{"formula": "C₅H₁₆N₂O₁₁S₂U", "sg": "No. 2", "xc": "r2SCAN+rVV10", "incompressibility [GPa]": 32}
{"formula": "IrPS₃Se", "sg": "No. 12", "case": "ultrathin sheet, N = 2 layers", "xc": "HSE06+D3", "energy of cleavage [J/m2]": 0.26}
{"formula": "Ba2Pd4Al3", "sg": "Cmce", "xc": "r²SCAN", "unscreened free-carrier plasma energy ħω_p [eV]": 3.09, "lowest bare plasma energy over all polarisations [eV]": 2.61, "lowest plasmon frequency [eV]": 11.95, "plasmonic figure of merit −ε′/ε″ at 633 nm": 0.27, "solar-weighted absorptance of an optically thick sample [%]": 42, "visible light transmission (VLT) through a 10 nm film [%]": 36}
{"formula": "Bi₆HfO₈(PO₄)₂", "sg": "No. 5", "xc": "HSE", "calculated min. direct gap [eV]": 4.11, "calculated electronic band gap E_g with SOC included [eV]": 3.78, "calculated minimum direct band gap with spin-orbit coupling [eV]": 3.81}
{"formula": "CoRh8", "sg": "I4/mmm", "xc": "r²SCAN", "nearest-neighbour spacing d(Rh–Rh) [angstrom]": 2.63, "distance between the nearest cobalt and rhodium atoms [angstrom]": 2.65}
{"formula": "K₂Ni₃Te₄", "sg": "No. 69", "xc": "r2SCAN+rVV10", "VB1–VB2 splitting [eV]": 0.64}
{"formula": "SnGeO₂", "sg": "No. 129", "case": "under uniaxial strain of -1% in the [100] direction", "xc": "HSE", "calculated minimum direct band gap [eV]": 2.659}
{"formula": "BiMn₂O₅", "sg": "No. 55", "xc": "r2SCAN+U", "K/G": 2.02, "P-wave velocity V_P [km/s]": 5.84, "shear sound velocity [km/s]": 3.19, "average elastic wave velocity v_m [km/s]": 3.56, "Debye temperature θ_D [K]": 467, "κ_min [W/(m K)]": 1.3}
{"formula": "LaAuS₂", "sg": "No. 12", "xc": "r2SCAN+rVV10", "46 component of the elastic stiffness tensor in Voigt notation [GPa]": -2.8}
{"formula": "KHgScCl₆", "sg": "No. 163", "xc": "r2SCAN+rVV10", "m_e* in the ab plane [m_e]": 1.1}
{"formula": "Na2DyTmS4", "sg": "P2/m", "xc": "r2SCAN shifted to the HSE06 gap", "long-wavelength refractive index": 2.21, "high-frequency dielectric constant ε_∞": 4.90, "index of refraction at 589 nm": 2.31, "long-wavelength Δn": 0.113, "birefringence at 589 nm": 0.140, "Abbe's number": 16}
{"formula": "C₁₄H₁₄Br₂NbO₄", "sg": "No. 15", "xc": "HSE", "largest magnitude of the magnetisation integrated over one Nb-centred atomic sphere [μ_B]": 0.52}